Pt1 Si2 Zr2 (C2/m) by r²SCAN -> Zr 4d contribution to N(EF) in states per eV per Zr atom 0.80, Pt 5d contribution to N(EF) in states per eV per Pt atom 0.23, Si 3p contribution to N(EF) in states per eV per Si atom 0.14
Ru1 Y3 (Pnma) by r²SCAN -> Y 4d contribution to N(EF) in states per eV per Y atom 0.64, Ru 4d contribution to N(EF) in states per eV per Ru atom 0.27
Ca2 La3 Mg3 (Immm) by r²SCAN -> Ca 3d contribution to N(EF) in states per eV per Ca atom 0.74, La 5d contribution to N(EF) in states per eV per La atom 1.44, La 4f contribution to N(EF) in states per eV per La atom 0.12
Al1 B3 Fe10 (Fm3̄m) by r²SCAN -> Fe 3d contribution to N(EF) in states per eV per Fe atom 0.45, Al 3p contribution to N(EF) in states per eV per Al atom 0.34, B 2p contribution to N(EF) in states per eV per B atom 0.22
Co2 Sn4 Y3 (C2/m) by r²SCAN -> Y 4d contribution to N(EF) in states per eV per Y atom 0.52, Co 3d contribution to N(EF) in states per eV per Co atom 0.79, Sn 5s contribution to N(EF) in states per eV per Sn atom 0.016, Sn 5p contribution to N(EF) in states per eV per Sn atom 0.19
V6IrAs (Pm-3) by r²SCAN -> V 3d contribution to N(EF) in states per eV per V atom 1.14, Ir 5d contribution to N(EF) in states per eV per Ir atom 0.35, As 4s contribution to N(EF) in states per eV per As atom 0.031, As 4p contribution to N(EF) in states per eV per As atom 0.16
Ge1 Sb2 Se1 Y4 (P2/m) by r2SCAN+rVV10 -> Y 4d contribution to N(EF) in states per eV per Y atom 0.15, Ge 4s contribution to N(EF) in states per eV per Ge atom 0.001, Ge 4p contribution to N(EF) in states per eV per Ge atom 0.19, Sb 5s contribution to N(EF) in states per eV per Sb atom 0.001, Sb 5p contribution to N(EF) in states per eV per Sb atom 0.11, Se 4p contribution to N(EF) in states per eV per Se atom 0.025
ordered Ni₂Ge₀.₅Si₀.₅ (Pnma) by r²SCAN -> Ni 3d contribution to N(EF) in states per eV per Ni atom 0.21, Ge 4s contribution to N(EF) in states per eV per Ge atom 0.037, Ge 4p contribution to N(EF) in states per eV per Ge atom 0.16, Si 3p contribution to N(EF) in states per eV per Si atom 0.16